DFT results

formula	symmetry	functional	result
GdPt2	Fd-3m	vdW-DF2	conventional cell volume 506.4 Å³; number of atoms in the cell 24; volume per atom 21.10 Å³
Pb2SiN4	Cc	PBE	conventional cell volume 390.9 Å³; number of formula units Z 4
potassium telluride	Fm-3m	r2SCAN+rVV10	conventional cell volume (Z = 4) 535.4 Å³
Mn2Se3	P21/m	MACE-MPA-0 (machine-learned potential)	conventional cell volume 210.9 Å³; number of formula units Z 2
silver perrhenate	I-42m	r²SCAN	conventional cell volume 185.2 Å³; number of atoms in the cell 12; volume per atom 15.43 Å³
zinc squarate	C2/m	r²SCAN	conventional cell volume (Z = 2) 195.5 Å³; volume per atom 10.86 Å³
Tl2CuBeCl6	P21/m	r2SCAN+rVV10	conventional cell volume 501.0 Å³; number of atoms in the cell 20
Sc3ZnAl2	P4/mmm	LDA	conventional cell volume 107.1 Å³; number of atoms in the cell 6; volume per atom 17.85 Å³
AlGa3Sb4	P-43m	PET-OMat-S (machine-learned potential)	conventional cell volume 240.7 Å³; number of formula units Z 1
SnGe	Iba2	PBE	conventional cell volume 445.5 Å³; number of formula units Z 8
CdHg2Te3	I-4m2	r²SCAN	conventional cell volume 425.1 Å³; number of formula units Z 2; volume per atom 35.43 Å³
Al2Te3	I41md	PBEsol	conventional cell volume 692.5 Å³; number of formula units Z 4; volume per atom 34.63 Å³
NaCl-type scandium monoxide	-	r²SCAN	conventional cell volume (8 atoms) 87.76 Å³
PtAg5Au4	P4/mmm	r²SCAN	conventional cell volume (10 atoms) 171.0 Å³
CdPbSTe	R3m	LDA	conventional cell volume (hexagonal axes) 307.8 Å³; number of atoms in the cell 12
PH3	P213	r2SCAN+D4	conventional cell volume (Z = 4) 221.4 Å³